evGW@r2SCAN predicts that In6BSb7 (R3, #146) has a calculated energy band gap of 0.27 eV.
r²SCAN gives amorphous Fe73B15Ta12 (remark: a learned potential made the glass) a specific heat capacity in the harmonic approximation at 100 K of 0.189 J/(g K), a specific heat capacity in the harmonic approximation at 150 K of 0.259 J/(g K), a specific heat capacity in the harmonic approximation at 200 K of 0.299 J/(g K), a specific heat capacity in the harmonic approximation at 250 K of 0.324 J/(g K), a specific heat capacity in the harmonic approximation at 300 K of 0.339 J/(g K) and a specific heat capacity in the harmonic approximation at 400 K of 0.357 J/(g K).